Formula, Space group, Theory, V/N [Å³/atom]
NbNi₅, Cmmm, r2SCAN, 12